{"compound": "TbCdAs", "space_group": "P-6m2", "method": "LDA", "remark": "another spin order may be lower", "net magnetisation per formula unit [Bohr magnetons]": 6.31}
{"compound": "Mn2Au3Sb3", "space_group": "I-4m2", "method": "r2SCAN+rVV10", "net magnetisation per formula unit [Bohr magnetons]": 8.66}
{"compound": "SrNiC", "space_group": "P4₂/mmc, no. 131", "method": "r2SCAN", "remark": "the magnetic order is undecided", "net magnetisation per formula unit [Bohr magnetons]": 0.00}
{"compound": "Be₂Si", "space_group": "Fm3̄m, no. 225", "method": "HSEsol", "net magnetisation per formula unit [Bohr magnetons]": 0.00}
{"compound": "MgZrIrCo", "space_group": "P4/nmm, no. 129", "method": "PBEsol", "net magnetisation per formula unit [Bohr magnetons]": 0.37}
{"compound": "Bi7Ni2I4", "space_group": "C2/m", "method": "r2SCAN+rVV10", "net magnetisation per formula unit [Bohr magnetons]": 0.00}
{"compound": "Cd₂InSbTe₂", "space_group": "Pmn2₁, no. 31", "method": "r2SCAN+rVV10", "net magnetisation per formula unit [Bohr magnetons]": 0.00}
{"compound": "Al₂V₃O₆", "space_group": "Fddd, no. 70", "method": "r2SCAN+U", "net magnetisation per formula unit [Bohr magnetons]": 0.00}
{"compound": "Cs₂LiGaF₆", "space_group": "R3m, no. 160", "method": "r2SCAN", "net magnetisation per formula unit [Bohr magnetons]": 0.00}
{"compound": "SrPt₃Al₂", "space_group": "P6/mmm, no. 191", "method": "PBE", "net magnetisation per formula unit [Bohr magnetons]": 0.00}
{"compound": "Mn₆SiB₂", "space_group": "Immm, no. 71", "method": "r2SCAN", "net magnetisation per formula unit [Bohr magnetons]": 0.00}
{"compound": "SrHgNiF₆", "space_group": "P3̄1c, no. 163", "method": "r2SCAN+U", "net magnetisation per formula unit [Bohr magnetons]": 2.00}
{"compound": "Y₃Ir", "space_group": "Pnma, no. 62", "method": "r2SCAN", "net magnetisation per formula unit [Bohr magnetons]": 0.00}
{"compound": "La2SnS4", "space_group": "I-42d", "method": "r2SCAN", "net magnetisation per formula unit [Bohr magnetons]": 0.00}
{"compound": "ZnSn3O7", "space_group": "P-1", "method": "HSEsol", "net magnetisation per formula unit [Bohr magnetons]": 0.00}
{"compound": "YAlTeO₆", "space_group": "P3̄1c, no. 163", "method": "r2SCAN", "net magnetisation per formula unit [Bohr magnetons]": 0.00}
{"compound": "Fe₃Pt₆MnNi₂", "space_group": "C2/m, no. 12", "method": "r2SCAN", "remark": "not the ground state", "net magnetisation per formula unit [Bohr magnetons]": 18.70}
{"compound": "LuCo", "space_group": "Pm3̄m, no. 221", "method": "HSE06", "remark": "doubtful: a missing or small moment may come from starting with too little spin, or none", "net magnetisation per formula unit [Bohr magnetons]": 0.00}
{"compound": "InHf₂GeTe₂", "space_group": "P3̄m1, no. 164", "method": "r2SCAN+rVV10", "net magnetisation per formula unit [Bohr magnetons]": 0.00}
{"compound": "Ce₃EuErN₅", "space_group": "R3m, no. 160", "method": "r2SCAN", "remark": "4f moments left out; the magnetic order is undecided", "net magnetisation per formula unit [Bohr magnetons]": 0.00}
{"compound": "Mg₃Hf₄TiN₈", "space_group": "P4̄m2, no. 115", "method": "revTPSS", "net magnetisation per formula unit [Bohr magnetons]": 0.00}
{"compound": "Th₂AsON", "space_group": "P3m1, no. 156", "method": "r2SCAN", "net magnetisation per formula unit [Bohr magnetons]": 0.00}
{"compound": "Cr₂NiAu", "space_group": "P4/mmm, no. 123", "method": "HSE06", "remark": "another spin order may be lower", "net magnetisation per formula unit [Bohr magnetons]": 0.95}
{"compound": "Na4Si3B3O12Br", "space_group": "P-43n", "method": "r2SCAN+rVV10", "net magnetisation per formula unit [Bohr magnetons]": 0.00}
{"compound": "MgCo6Ga6", "space_group": "P6/mmm", "method": "r2SCAN", "remark": "another spin order may be lower", "net magnetisation per formula unit [Bohr magnetons]": 8.21}
{"compound": "MnFeSi2", "space_group": "P21", "method": "r2SCAN", "net magnetisation per formula unit [Bohr magnetons]": 3.1}
{"compound": "Co₇Sn", "space_group": "Fm3̄m, no. 225", "method": "OFR2", "remark": "another spin order may be lower", "net magnetisation per formula unit [Bohr magnetons]": 10.40}
{"compound": "InTaO₂", "space_group": "P6₃/mmc, no. 194", "method": "r2SCAN+rVV10", "net magnetisation per formula unit [Bohr magnetons]": 0.00}
{"compound": "Mn3Al2Sn", "space_group": "Cmmm", "method": "LDA (VWN)", "remark": "another spin order may be lower", "net magnetisation per formula unit [Bohr magnetons]": 6.66}
{"compound": "LiCrV6O8", "space_group": "P2/m", "method": "r2SCAN+U", "net magnetisation per formula unit [Bohr magnetons]": 3.00}
{"compound": "cryolite-type Na₃YF₆", "method": "r2SCAN+rVV10", "net magnetisation per formula unit [Bohr magnetons]": 0.00}
{"compound": "Pa₂O₄F", "space_group": "R3̄m, no. 166", "method": "r2SCAN", "net magnetisation per formula unit [Bohr magnetons]": 0.00}